{"formula": "O₃SeZn", "sg": "Pbca, No. 61", "xc": "AM05", "conventional cell volume (40 atoms) [Å³]": 556.4}
{"formula": "AlAs₈GaIn₆", "sg": "R3m, No. 160", "xc": "r2SCAN", "cell volume V (hexagonal axes, 48 atoms) [Å³]": 1298}
{"formula": "Al₅GaIn₂N₈", "sg": "P3m1, No. 156", "xc": "PBE", "conventional cell volume [Å³]": 192.8, "number of formula units Z": 1}
{"formula": "HgPbSSe", "sg": "Pmm2, No. 25", "xc": "PET-OMat-S (machine-learned potential)", "cell volume V [Å³]": 114.1, "number of formula units Z": 1}
{"formula": "O₆SnSr₂Ti", "sg": "P4/mmm, No. 123", "xc": "PBEsol", "conventional cell volume [Å³]": 126.0, "number of formula units Z": 1}
{"formula": "AgGaSr₄", "sg": "P4/mmm, No. 123", "xc": "r2SCAN", "unit cell volume (Z = 1) [Å³]": 226.4}
{"formula": "CuGe₂La₂Pd", "sg": "P-6m2, No. 187", "xc": "rev-vdW-DF2", "unit cell volume [Å³]": 138.0, "number of atoms in the cell": 6}
{"formula": "Fe₉Ir₇", "sg": "Pm-3m, No. 221", "xc": "PBE", "cell volume V [Å³]": 211.8, "number of formula units Z": 1}
{"formula": "Na2Li2TiS2O2", "sg": "C2/m", "xc": "PET-OMat-S (machine-learned potential)", "unit cell volume [Å³]": 254.7, "number of atoms in the cell": 18, "volume per atom [Å³]": 14.15}
{"formula": "AsCaCu", "sg": "P-6m2, No. 187", "xc": "r2SCAN", "conventional cell volume (Z = 1) [Å³]": 60.42}
{"formula": "GdO₄Zr", "sg": "C2/m, No. 12", "xc": "r2SCAN", "unit cell volume (Z = 4) [Å³]": 305.5, "volume per atom [Å³]": 12.73}
{"formula": "Cu₂PtSi", "sg": "P2₁/m, No. 11", "xc": "r2SCAN", "unit cell volume [Å³]": 210.2, "number of atoms in the cell": 16}